Q: What does HSE06 hybrid DFT give for RbKC2O2 (space group Cmcm)?
A: The longest O bond length in the first coordination shell is 1.299 Å.